Computed values

formula & functional & remark & result \\
\hline
Al$_{2}$TiO$_{5}$ (010) [Cmcm]/GaAs (110) [F$\bar{4}$3m] & r²SCAN+rVV10 & - & work of separation 0.25 J/m2; shortest interatomic distance across the interface 1.96 angstrom; dipole potential step across the interface 0.33 eV \\
BN (110) [F$\bar{4}$3m]/BaTiF$_{6}$ (10$\bar{1}$0) [R$\bar{3}$m] & r²SCAN+rVV10 & - & work of separation 0.62 J/m2; shortest interatomic distance across the interface 1.49 angstrom; dipole potential step across the interface 1.59 eV \\
MgAl$_{2}$O$_{4}$ (110) [Fd$\bar{3}$m]/AlInAs$_{2}$ (112) [P$\bar{4}$m2] [zincblende (110)] & r²SCAN+rVV10 & - & work of separation 1.39 J/m2; shortest interatomic distance across the interface 1.80 angstrom; dipole potential step across the interface -0.55 eV \\
HfH$_{2}$ (101) [I4/mmm]/Ni$_{3}$S$_{2}$ (10$\bar{1}$1) [R32] & r²SCAN+rVV10 & - & work of separation 2.06 J/m2; shortest interatomic distance across the interface 1.67 angstrom; ΔΦ (HfH$_{2}$ relative to Ni$_{3}$S$_{2}$) -0.95 eV \\
Ag$_{3}$Sn (001) [Pmmn]/NbN (100) [Fm$\bar{3}$m] & r²SCAN+rVV10 & - & work of separation 1.31 J/m2; shortest interatomic distance across the interface 2.42 angstrom; ΔΦ (Ag$_{3}$Sn relative to NbN) 1.26 eV \\
SrF$_{2}$ (111) [Fm$\bar{3}$m]/SrIn$_{2}$P$_{2}$ (0001) [P6$_{3}$/mmc] & r²SCAN+rVV10 & - & work of separation 0.409 J/m2; shortest interatomic distance across the interface 3.30 angstrom; dipole potential step across the interface -0.263 eV \\
TiSi (210) [Pnma]/HgI$_{2}$ (001) [P4$_{2}$/nmc] & r²SCAN+rVV10 & this method failed a lab check: work of separation & work of separation 0.68 J/m2 \\
Fm-3m NdSe(100) on C2/m Ni3Sn4(001) & r²SCAN+rVV10 & - & work of separation 1.55 J/m2; shortest interatomic distance across the interface 2.47 angstrom; ΔΦ (NdSe relative to Ni$_{3}$Sn$_{4}$) -1.84 eV \\
NbN (100) [Fm$\bar{3}$m]/Nb$_{5}$Se$_{4}$ (110) [I4/m] & r²SCAN+rVV10 & - & work of separation 1.26 J/m2; shortest interatomic distance across the interface 2.14 angstrom; ΔΦ (NbN relative to Nb$_{5}$Se$_{4}$) -0.579 eV \\
Bi$_{2}$Ti$_{4}$O$_{11}$ (201) [C2/c]/SnSe$_{2}$ (0001) [P$\bar{3}$m1] & r²SCAN+rVV10 & - & work of separation 0.32 J/m2; shortest interatomic distance across the interface 2.93 angstrom; dipole potential step across the interface 0.32 eV \\
MgAl$_{2}$Se$_{4}$ (0001) [R$\bar{3}$m]/RbTbS$_{2}$ (10$\bar{1}$4) [R$\bar{3}$m], lattice match 2 & r²SCAN+rVV10 & - & work of separation 0.235 J/m2; shortest interatomic distance across the interface 3.52 angstrom; dipole potential step across the interface 0.105 eV \\
Ge (111) [Fd$\bar{3}$m]/ZrO$_{2}$ (111) [Fm$\bar{3}$m] & r²SCAN+rVV10 & - & work of separation 0.768 J/m2; shortest interatomic distance across the interface 1.92 angstrom; dipole potential step across the interface 1.04 eV \\
Re (0001) [P6$_{3}$/mmc]/ZrMo$_{2}$ (111) [Fd$\bar{3}$m] & r²SCAN+rVV10 & - & work of separation 5.41 J/m2; shortest interatomic distance across the interface 2.58 angstrom; ΔΦ (Re relative to ZrMo$_{2}$) 0.505 eV \\
BaO (100) [Fm$\bar{3}$m]/Ba$_{3}$W$_{2}$O$_{9}$ (01$\bar{1}$2) [R$\bar{3}$c] & r²SCAN+rVV10 & - & work of separation 0.551 J/m2; shortest interatomic distance across the interface 2.54 angstrom; dipole potential step across the interface -0.923 eV \\
NbRuSb (110) [F$\bar{4}$3m]/ZrO$_{2}$ (110) [Fm$\bar{3}$m] & r²SCAN+rVV10 & - & work of separation 1.96 J/m2; shortest interatomic distance across the interface 1.92 angstrom; dipole potential step across the interface 1.45 eV \\
AlAs (100) [F$\bar{4}$3m]/Ba$_{2}$NF (10$\bar{1}$4) [R$\bar{3}$m] & r²SCAN+rVV10 & - & work of separation 1.64 J/m2; shortest interatomic distance across the interface 1.89 angstrom; dipole potential step across the interface 3.64 eV \\